Simulation summary

When Rb3Sr2UO6 [C2/m] is calculated with r2SCAN+U, the magnetization M is 0.1 μ_B/atom. When FeRh4Ir4 [I4/mmm] is calculated with r2SCAN meta-GGA, the average Fe Bader charge is 0.81 e, the average Rh Bader charge is 0.00 e and the average Ir Bader charge is -0.20 e. We ran r2SCAN + spin-orbit coupling on electrons in andalusite (Al2SiO5) and found that its Seebeck coefficient at room temperature and a carrier concentration of 1e+18 cm⁻³ is -395 uV/K, its Seebeck coefficient at room temperature and a carrier concentration of 1e+19 cm⁻³ is -205 uV/K and its Seebeck coefficient at room temperature and a carrier concentration of 1e+20 cm⁻³ is -64 uV/K. We ran r2SCAN meta-GGA on Hf3NbAl8 [R3m] and found that its atomic volume is 17 Å³ per atom. We ran r2SCAN+rVV10 on hexagonal Zr5Si3(10-10) grown on cubic zinc sulfide (110) and found that its d_min (film–substrate) is 2.56 Å and its interfacial dipole shift is -0.35 eV. When FeNi4Zn [C2/m] is calculated with r2SCAN meta-GGA, the number of electrons in occupied 3d states per Fe atom is 6.6, the DOS-weighted average of E − EF over occupied Fe 3d states is -3.30 eV, the number of electrons in occupied 3d states per Ni atom is 8.9, the DOS-weighted average of E − EF over occupied Ni 3d states is -2.01 eV, the number of electrons in occupied 3d states per Zn atom is 10 and the DOS-weighted average of E − EF over occupied Zn 3d states is -7.49 eV. We ran r2SCAN+U+rVV10 on Rb3V2Br9 [P63/mmc] and found that its elastic stiffness C11 is 32.7 GPa, its elastic stiffness C12 is 13.5 GPa, its elastic stiffness C13 is 7.4 GPa, its elastic stiffness C33 is 34.4 GPa and its elastic stiffness C44 is 2.9 GPa. We ran HSE06 hybrid DFT on the (100) surface of Rb5H3Cl2 [C2/m] (d_slab = 6.2 Å) and found that its CBM depth below vacuum is 1.2 eV.